Calculated properties

Q: What does r²SCAN+rVV10 give for BaSrAu2As2 (P-3m1)?
A: The stiffness coefficient c11 is 144 GPa, the stiffness coefficient c12 is 55.8 GPa, the stiffness coefficient c13 is 30.1 GPa, the stiffness coefficient c33 is 83.8 GPa, the stiffness coefficient c44 is 32.2 GPa and the stiffness coefficient c14 is 4.6 GPa.

Task: estimate the r2SCAN result for tetragonal CrNi9In2 (P4/mmm).
Answer: stiffness coefficient c11 249 GPa, stiffness coefficient c12 143 GPa, stiffness coefficient c13 147 GPa, stiffness coefficient c33 241 GPa, stiffness coefficient c44 112 GPa and stiffness coefficient c66 113 GPa

Task: estimate the r²SCAN+rVV10 result for monoclinic In(TeO3)F (P2_1/c).
Answer: stiffness coefficient c46 7.8 GPa

Q: What does r2SCAN give for ScGeSbO6 (P42nm)?
A: The stiffness coefficient c11 is 285 GPa, the stiffness coefficient c12 is 177 GPa, the stiffness coefficient c13 is 145 GPa, the stiffness coefficient c33 is 462 GPa, the stiffness coefficient c44 is 112 GPa and the stiffness coefficient c66 is 217 GPa.

Task: estimate the r2SCAN result for tetragonal MgGa2SiN4 (I-42m).
Answer: stiffness coefficient c11 300 GPa, stiffness coefficient c12 133 GPa, stiffness coefficient c13 158 GPa, stiffness coefficient c33 250 GPa, stiffness coefficient c44 169 GPa and stiffness coefficient c66 146 GPa

Task: estimate the r2SCAN result for hexagonal Cu3In (P6_3/mmc).
Answer: stiffness coefficient c11 156 GPa, stiffness coefficient c12 109 GPa, stiffness coefficient c13 93.2 GPa, stiffness coefficient c33 223 GPa and stiffness coefficient c44 48.1 GPa

Task: estimate the r2SCAN result for orthorhombic SrMoO4 (Cmcm).
Answer: stiffness coefficient c11 105 GPa, stiffness coefficient c12 13.0 GPa, stiffness coefficient c13 13.2 GPa, stiffness coefficient c22 111 GPa, stiffness coefficient c23 22.9 GPa and stiffness coefficient c33 124 GPa

Task: estimate the r2SCAN result for pyrochlore-type Pd2In2O7.
Answer: stiffness coefficient c11 365 GPa, stiffness coefficient c12 137 GPa and stiffness coefficient c44 99.5 GPa